{"formula": "CdI2-type PtO₂", "xc": "r2SCAN+rVV10", "average electron effective mass [m_0]": 0.95}